Simulation summary

When SbBO₃ [P2₁3] is calculated with DFT-r2SCAN, the volume of the unit cell is 485.6 Å³, the number of atoms in the cell is 20 and the volume per atom is 24.28 Å³.
When BaO₂ [Fm3̄m] is calculated with DFT-PBEsol, the volume of the unit cell (Z = 4) is 223.1 Å³.
When Ba₅SrO₆ [C2/m] is calculated with r²SCAN+rVV10, the volume of the unit cell is 487.4 Å³ and the number of formula units Z is 2.
We ran r²SCAN+rVV10 on Cs2ReBr6 [Fm-3m] and found that its volume of the unit cell (36 atoms) is 1203 Å³.
When Hf2TaWS4Se4 [C2/m] is calculated with r²SCAN+rVV10, the volume of the unit cell is 520.7 Å³, the number of formula units Z is 2 and the volume per atom is 21.70 Å³.
When MgSnAs₂ [R3m] is calculated with DFT-PBEsol, the volume of the unit cell (hexagonal axes) is 330.3 Å³, the number of formula units Z is 3 and the volume per atom is 27.53 Å³.
We ran DFT-PBE on HfTiSn₂S₈ [C2/m] and found that its volume of the unit cell is 558.5 Å³, its number of formula units Z is 2 and its volume per atom is 23.27 Å³.
We ran MACE-MPA-0 (machine-learned potential) on double perovskite Ba₂ScNbO₆ [Fm3̄m] and found that its volume of the unit cell is 577.4 Å³ and its number of formula units Z is 4.
When K₃P [P6₃/mmc] is calculated with BLYP, the volume of the unit cell is 301.4 Å³ and the number of atoms in the cell is 8.
When Pb2CdBr6 [P-31m] is calculated with DFT (LDA), the volume of the unit cell (9 atoms) is 269.9 Å³ and the volume per atom is 29.99 Å³.
When SrInBi [Pnma] is calculated with r²SCAN+rVV10, the volume of the unit cell (12 atoms) is 415.7 Å³ and the volume per atom is 34.64 Å³.
We ran PET-OMAD-S (machine-learned potential) on Ga5AsSb4 [I-4m2] and found that its volume of the unit cell is 545.8 Å³ and its number of formula units Z is 2.
When Ba₂ZrSnO₆ [P4/mmm] is calculated with SevenNet-0 (machine-learned potential), the volume of the unit cell is 150.5 Å³ and the number of atoms in the cell is 10.
We ran TM on In₃BN₃P [P3m1] and found that its volume of the unit cell is 118.1 Å³ and its number of formula units Z is 1.
When Ba₂SrNpS₆ [P2₁/c] is calculated with r²SCAN+rVV10, the volume of the unit cell is 567.4 Å³ and the number of formula units Z is 2.
When TiTa₃N₄ [Pm3̄m] is calculated with DFT-r2SCAN, the volume of the unit cell (Z = 1) is 82.96 Å³.